Cu3AsS (P2_1/m, No. 11) / r²SCAN / wavelength (dip in reflectance): 480 nm / reflectance (dip in reflectance): 11 %
CaRhIn2 intermetallic (Cmcm, No. 63) / r²SCAN / wavelength (dip in reflectance): 440 nm / reflectance (dip in reflectance): 45 %
Sr3In8Al3 (Immm) / r²SCAN / wavelength (dip in reflectance): 690 nm / reflectance (dip in reflectance): 66 %
hafnium telluride (Hf3Te4) (P6_3/m, No. 176) / r²SCAN+rVV10 / wavelength (dip in reflectance): 650 nm / reflectance (dip in reflectance): 29 %
BaNi4Bi12 intermetallic (Im-3, No. 204) / r²SCAN+rVV10 / wavelength (dip in reflectance): 520 nm / reflectance (dip in reflectance): 59 %
Hf2ZnAl5 intermetallic (Pbam, No. 55) / r²SCAN / wavelength (dip in reflectance): 670 nm / reflectance (dip in reflectance): 43 %
Ba2Sn3Bi4 (P-1) / r²SCAN+rVV10 / wavelength (dip in reflectance): 400 nm / reflectance (dip in reflectance): 48 %
LaNb2Ru2 intermetallic (I4/mmm, No. 139) / r²SCAN / wavelength (dip in reflectance): 460 nm / reflectance (dip in reflectance): 51 %
Li2MgTl intermetallic (Fm-3m, No. 225) / r²SCAN / wavelength (dip in reflectance): 670 nm / reflectance (dip in reflectance): 53 %
BaZn2GaAl intermetallic (I4mm, No. 107) / r²SCAN / wavelength (dip in reflectance): 720 nm / reflectance (dip in reflectance): 46 %
Y5AsSe5 (C2/m, No. 12) / r²SCAN+rVV10 / wavelength (dip in reflectance): 670 nm / reflectance (dip in reflectance): 6 %
calcium zinc silicide (CaZnSi) (Pnma, No. 62) / r²SCAN / wavelength (dip in reflectance): 660 nm / reflectance (dip in reflectance): 49 %
barium platinum germanide (BaPt4Ge4) (I4/m, No. 87) / r²SCAN / wavelength (dip in reflectance): 740 nm / reflectance (dip in reflectance): 45 %
VCo5 (Cmmm) / r²SCAN / wavelength (dip in reflectance): 550 nm / reflectance (dip in reflectance): 59 %
SrPd4Zn8 intermetallic (I4/mmm, No. 139) / r²SCAN / wavelength (dip in reflectance): 390 nm / reflectance (dip in reflectance): 47 %
YMg2Au4Al intermetallic (R-3m, No. 166) / r²SCAN / wavelength (dip in reflectance): 510 nm / reflectance (dip in reflectance): 64 %